DFT results

Task: estimate the PET-OMat-S (machine-learned potential) result for AgInSbS₄ [No. 74].
Answer: cell volume V (28 atoms) 665.2 Å³

Task: estimate the r2SCAN+rVV10 result for TiSi₆(BH₄)₄F₂₄ [No. 146].
Answer: cell volume V (hexagonal axes) 1965 Å³, number of formula units Z 3 and volume per atom 12.84 Å³

Q: What does r2SCAN give for Ca2Ti6O11N2 [Cm]?
A: The cell volume V is 510.3 Å³ and the number of atoms in the cell is 42.

Q: What does PET-MAD-S 1.6+D3(BJ) (machine-learned potential) give for ordered Mg₀.₂₅Zn₀.₇₅Te [No. 215]?
A: The cell volume V (8 atoms) is 233.3 Å³.

Q: What does r2SCAN give for magnesium acetylide [No. 12]?
A: The cell volume V is 144.5 Å³ and the number of formula units Z is 4.

Task: estimate the r2SCAN result for calcium hexafluorosilicate [No. 160].
Answer: cell volume V (hexagonal axes, 24 atoms) 425.3 Å³

Task: estimate the PBEsol result for epsilon-tantalum nitride [No. 189].
Answer: cell volume V 67.45 Å³ and number of formula units Z 3

Q: What does PBE give for Ta₂AsP [No. 25]?
A: The cell volume V is 67.15 Å³ and the number of formula units Z is 1.

Task: estimate the MS-B86bl result for InSbTe2 [P4/mmm].
Answer: cell volume V 122.4 Å³ and number of formula units Z 1

Q: What does r2SCAN+U give for Ca₂Mn(BO₃)₂ [No. 12]?
A: The cell volume V (Z = 2) is 237.6 Å³.

Q: What does PET-OMat-S (machine-learned potential) give for NbMoRuNi [No. 216]?
A: The cell volume V (Z = 4) is 234.8 Å³.

Task: estimate the LDA result for rhombohedral germanium selenide [No. 160].
Answer: cell volume V (hexagonal axes) 127.1 Å³, number of formula units Z 3 and volume per atom 21.19 Å³

Q: What does PET-MAD-S 1.6 (machine-learned potential) give for Al₂PAs [No. 122]?
A: The cell volume V is 347.1 Å³ and the number of formula units Z is 4.

Q: What does PBE give for Fe₃Co₂Ni [No. 164]?
A: The cell volume V is 69.15 Å³ and the number of atoms in the cell is 6.

Task: estimate the r2SCAN+rVV10 result for Co2GaRh3S8 [R-3m].
Answer: cell volume V (hexagonal axes) 714.4 Å³, number of atoms in the cell 42 and volume per atom 17.01 Å³

Task: estimate the PBEsol result for Ti₃CrN₄ [No. 12].
Answer: cell volume V (16 atoms) 144.4 Å³

Q: What does r2SCAN give for HfRh₄Zn₃ [No. 123]?
A: The cell volume V (8 atoms) is 113.3 Å³.

Q: What does PBE+D3(BJ) give for WMoP₂Br₂ [No. 187]?
A: The cell volume V (6 atoms) is 105.7 Å³ and the volume per atom is 17.61 Å³.

Q: What does PET-MAD-S 1.6 (machine-learned potential) give for Pb₃CdS₂Te₂ [No. 123]?
A: The cell volume V (8 atoms) is 236.0 Å³.

Q: What does PBEsol give for manganese(II,III) oxide [No. 141]?
A: The cell volume V is 301.3 Å³ and the number of formula units Z is 4.

Task: estimate the r2SCAN result for Ba₂NiCuN [No. 123].
Answer: cell volume V 115.6 Å³, number of atoms in the cell 5 and volume per atom 23.13 Å³

Q: What does LDA give for Si₂CN₄ [No. 41]?
A: The cell volume V (Z = 4) is 368.0 Å³ and the volume per atom is 13.14 Å³.

Q: What does r2SCAN give for Mg₂AgGaTe₃Se [No. 8]?
A: The cell volume V (16 atoms) is 486.5 Å³ and the volume per atom is 30.41 Å³.

Task: estimate the MACE-MPA-0 (machine-learned potential) result for Ni3V2O8 [Cmce].
Answer: cell volume V (52 atoms) 583.0 Å³ and volume per atom 11.21 Å³

Q: What does HSEsol give for zirconium trichloride [No. 193]?
A: The cell volume V (Z = 2) is 236.8 Å³.

Q: What does PBE+D3 give for Ga₃P₂As [No. 156]?
A: The cell volume V is 129.2 Å³ and the number of atoms in the cell is 6.

Q: What does r2SCAN give for Be₁₆BC₇ [No. 225]?
A: The cell volume V (Z = 4) is 659.5 Å³.

Q: What does rVV10 give for Ge₂S₃Te [No. 156]?
A: The cell volume V is 136.6 Å³, the number of formula units Z is 1 and the volume per atom is 22.77 Å³.

Task: estimate the r2SCAN result for Ba₃Al₁₀GeO₂₀ [No. 12].
Answer: cell volume V 835.7 Å³ and number of formula units Z 2

Task: estimate the MACE-MPA-0 (machine-learned potential) result for RuPtO₄ [No. 65].
Answer: cell volume V (Z = 2) 133.7 Å³

Q: What does MACE-MPA-0 (machine-learned potential) give for lithium nickel oxide [No. 141]?
A: The cell volume V (Z = 4) is 141.5 Å³.

Task: estimate the r2SCAN result for PbSb2O6-type calcium metaantimonate [No. 162].
Answer: cell volume V 120.4 Å³, number of atoms in the cell 9 and volume per atom 13.38 Å³